Computed values

When cubic BrP7Sr2 (space group P2_13) is calculated with r2SCAN, the effective mass of electrons is 3.80 m0.

We ran PBEsol on rhombohedral AlO2Pd (space group R-3m) and found that its cell volume per atom is 10.3 Å³ per atom.

When the (331) surface of Li2ScMg15Ge9 (space group F222) is calculated with r2SCAN (remark: on the ScMg8 side of (331), with the saddle 0.37 eV below the gas), the r²SCAN barrier height Eb for dissociative chemisorption of gaseous NH3 is 0.00 eV.

When monoclinic AcKO3Pd (space group C2/m) is calculated with r2SCAN shifted to the HSE06 gap, the calculated energy difference ΔE (absorption onset minus band gap) is 1.16 eV, the direct optical absorption onset E_onset at 10 μm⁻¹ is 3.38 eV, the linear absorption coefficient (direct transitions, 589 nm) is 0.00 per μm and the photovoltaic efficiency limit of a 0.5 μm film from direct optical transitions is 3.1 %.

When Bi (space group R-3m) is calculated with r2SCAN+rVV10, the cell volume per atom is 36.5 Å³ per atom.

We ran r2SCAN shifted to the HSE06 gap on monoclinic BaN6Pu2Sr3 (space group C2/m) and found that its refractive index for 589 nm light polarised parallel to the c-axis is 2.44, its nb(589 nm) is 2.67 and its refractive index along a* (λ = 589 nm) is 3.31.

When Ge migration by the interstitial mechanism in MoS2 (space group P63/mmc) (bulk 2H, charge 0) is calculated with r2SCAN (remark: r2SCAN's barrier changed by -0.16 eV from the smaller supercell to the larger, so it may not be converged in the cell's size), the migration energy in the (0 0 1) plane is 0.81 eV and the upper bound on the 3D migration barrier is 3.74 eV.

We ran r2SCAN+rVV10 on SrLa2Te3 (space group Immm) (remark: metallic, and in good metals electrons carry most of the heat) and found that its B/G ratio is 1.95, its longitudinal sound velocity is 3.82 km/s, its sound velocity vT (shear mode) is 2.11 km/s, its mean sound velocity vm is 2.35 km/s, its Debye temp. is 215 K and its minimum lattice thermal conductivity is 0.42 W/(m K).

When trigonal CsMo2O8Pu (space group P-3m1) is calculated with r2SCAN, the cell volume per atom is 21.9 Å³ per atom.

We ran r2SCAN on pyrite iridium dioxide and found that its first moment of the normalized iridium partial phonon density of states is 208 cm-1 and its first moment of the normalized oxygen partial phonon density of states is 547 cm-1.

We ran r2SCAN on Ca2ZrTiGe2O10 (space group P-1) and found that its average on-site harmonic force constant for calcium is 111 N/m, its average on-site harmonic force constant for zirconium is 362 N/m, its average on-site harmonic force constant for titanium is 332 N/m, its average on-site harmonic force constant for germanium is 582 N/m and its average on-site harmonic force constant for oxygen is 235 N/m.

When monoclinic O24Ti7Zr5 (space group P2) is calculated with r2SCAN, the splitting of the top two valence bands is 0.00 eV.

We ran r2SCAN+U+rVV10 on cubic Cl6Fr2NaV (space group Fm-3m) and found that its effective density of states in the valence band at 300 K is 5.4e+20 cm⁻³, its energy separation to the next valence band of the same spin is 0.02 eV and its magnitude of the VBM offset between spin channels is 0.78 eV.

We ran r2SCAN+U on monoclinic Ge2MnO6Zn (space group P2_1/c) and found that its mh* (∥ b) is 13 m0 and its mh at 13° to the (100) plane normal is 18 m0.

We ran r2SCAN on orthorhombic AlFe6Ta5 (space group Immm) and found that its electric field gradient (EFG) Vzz at aluminum nuclei is 0.24 ×10²¹ V/m², its EFG asymmetry parameter η at the Al site is 0.73, its absolute value of the nuclear quadrupole coupling constant of aluminum is 0.837 MHz and its highest Al NQR frequency is 0.232 MHz.

We ran r2SCAN on monoclinic AsP2S3Sc6 (space group C2/m) and found that its perceptual lightness L* is 58, its CIELAB a* (+ red, − green) is -2, its colour coordinate b* is -7 and its metric chroma C*ab is 8.